DFT results

PtGeTe [Pca21]; r2SCAN; mean Bader basin volume (Pt) 21.6 Å³; mean Bader basin volume (Ge) 16.1 Å³; mean Bader basin volume (Te) 24.9 Å³
La5Ir19P12 [P-62m]; r2SCAN; mean Bader basin volume (La) 18.1 Å³; mean Bader basin volume (Ir) 17.2 Å³; mean Bader basin volume (P) 12.7 Å³